Computed values

r2SCAN+D3(BJ) predicts that C2H8ClN [C2/m] has a hole effective mass (harmonic mean over directions) of 2.067 m_0.

r2SCAN+rVV10 gives Tl3Rb3As2 [Cmcm] a minimum thallium–arsenic bond distance d_min of 2.85 Å, a minimum rubidium–arsenic bond distance d_min of 3.54 Å and a minimum rubidium–thallium bond distance d_min of 3.58 Å.

r2SCAN+rVV10 gives GeTe3 [Pmm2] a bandwidth of hyperbolic dispersion of 0.00 eV and a mean imaginary part of the interband dielectric function from 800 to 2500 nm of 20.

HSE06 predicts that Te-site Cl in kesterite-type ZnCu2GeTe4 (1/16 substitution) (remark: doubtful: it includes the strain energy of another functional's geometry) has a ΔE_sub of 0.2 eV.

r²SCAN gives ZnS [P3m1] (remark: signs depend on the cell's orientation) an electro-optic tensor element r33 of -2.03 pm/V, an electro-optic tensor element r13 of 0.96 pm/V, an electro-optic tensor element r51 of 0.96 pm/V and an electro-optic tensor element r22 of 0.00 pm/V.

r2SCAN with HSE06 band edges predicts that HfW2 on diamond(001) (remark: this method failed its lab check) has an n-type Schottky barrier height of 3.95 eV and a p-type Schottky barrier height of 1.34 eV.

r²SCAN gives InIrTi6 [Pm-3] a PDOS(E_F) of titanium 3d orbitals per eV per atom of Ti of 1.25, a PDOS(E_F) of iridium 5d orbitals per eV per atom of Ir of 0.35, a PDOS(E_F) of indium 5s orbitals per eV per atom of In of 0.050 and a PDOS(E_F) of indium 5p orbitals per eV per atom of In of 0.24.

GGA-PBEsol gives La2Er2In2O [I4/mmm] a mass density of 7.781 g/cm³, a nearest-neighbor distance averaged over all atoms of 2.707 Å, an a-axis length of 4.713 Å, a cell length c of 16.49 Å and an avg. NN distance at the Er site (2 neighbors) of 2.356 Å.

r2SCAN+U+rVV10 gives WRb2Br4F2 [C2/m] a highest spin moment in any atom-centred sphere of 0.87 μ_B.

r²SCAN predicts that a (10-10)-oriented surface of Ni3Ti3Ge2Si [P-62m] (21.3 Å thick) has a nearest-neighbor distance averaged over all atoms of 2.433 Å, a height difference between the highest and lowest nuclei in the film of 20.13 Å and a shortest interatomic contact of 2.325 Å.

r²SCAN gives GaNi9Hf2 [P4/mmm] a net magnetic moment μ of 0.0 μ_B/atom.

HSE06 predicts that CaHBr [P4/nmm] has a computed band gap of 5.2 eV.

r2SCAN+rVV10 predicts that C14H14I2N2O2Pt [P2_1/c] has a nitrogen 2p occupation number per atom of 3.1, a DOS-weighted average of E − E_VBM over occupied N 2p states of -5.99 eV, a hydrogen 1s occupation number per atom of 0.6, a DOS-weighted average of E − E_VBM over occupied H 1s states of -6.23 eV, a platinum 5d occupation number per atom of 8.6 and a DOS-weighted average of E − E_VBM over occupied Pt 5d states of -1.97 eV.

r2SCAN+SOC gives holes in the valence band of Rh2SrB2 [Fddd] (remark: The undoped crystal's own electrons and holes change the coefficient by 10 μV/K or more up to 10²¹ per cm³ at 300 K, up to 10²¹ at 600 K and up to 10²¹ at 900 K, and the second set's often at heavier doping and lower temperature too. Those values hang on the overlap, and on giving electrons and holes the same relaxation time. r2SCAN can close a real gap. HSE06 gives these bands no gap) a S (900 K, doping 1e+18 cm⁻³) of 21 μV K⁻¹, a S (900 K, doping 1e+19 cm⁻³) of 21 μV K⁻¹, a S (900 K, doping 1e+20 cm⁻³) of 22 μV K⁻¹ and a S (900 K, doping 1e+21 cm⁻³) of 32 μV K⁻¹.

r²SCAN predicts that Co9EuSi2 [I4_1/amd] has a μ_0M_s of 0.46 T and a spin polarization of the density of states at the Fermi level of -50 %.

r²SCAN gives RbKAgF4 [Cmcm] a minimum silver–fluorine bond distance d_min of 2.14 Å, a minimum potassium–fluorine bond distance d_min of 2.62 Å and a minimum rubidium–fluorine bond distance d_min of 2.67 Å.

r²SCAN predicts that GaMn8Nb3 [R3m] has an electronic DOS at the Fermi energy of 0.72 per eV per atom.

r²SCAN gives Er3CuSnS7 [P63] a ΔE_f of -1.6 eV per atom.

r2SCAN+U gives TiNa3Cl6 [P2_1/c] a Na RMS displacement per axis at 0 K of 0.083 Å, a Ti RMS displacement per axis at 0 K of 0.049 Å and a Cl RMS displacement per axis at 0 K of 0.065 Å.

r2SCAN with HSE06 band edges gives a Li monovacancy in cation-ordered rock-salt NbLi3O4 an unpaired-electron count n_unp at a net charge of +2 of 1, an unpaired-electron count n_unp at a net charge of +1 of 0.00, an unpaired-electron count n_unp at a net charge of 0 of 1 and an unpaired-electron count n_unp at a net charge of -1 of 0.00.

r²SCAN predicts that Ca4Pd3Ge [Pmm2] has a reflectance trough wavelength of 600 nm and a reflectivity at the dip wavelength of 47 %.

GGA-PBEsol gives AuSr2P [R3m] a lowest optical phonon frequency at Γ (imaginary shown as negative) of 60.49 1/cm, a directionally averaged lattice thermal conductivity κ_L at 300 K of 1.004 W/m·K, a lattice thermal conductivity perpendicular to the c axis at 300 K of 1.083 W/m·K and an average lattice thermal conductivity of the isotopically pure crystal at 300 K of 1.004 W/m·K.

r²SCAN predicts that stannite GaZn2CuSe4 has a maximum polar LO phonon wavenumber of 260 1/cm.

r²SCAN gives ordered Hf0.5Zr0.5O2 [P-4m2] an rms displacement of O along one axis at 0 K of 5.5 pm, an rms displacement of O along one axis at 300 K of 8.2 pm, an rms displacement of Zr along one axis at 0 K of 3.3 pm, an rms displacement of Zr along one axis at 300 K of 6.5 pm, an rms displacement of Hf along one axis at 0 K of 2.9 pm and an rms displacement of Hf along one axis at 300 K of 6.6 pm.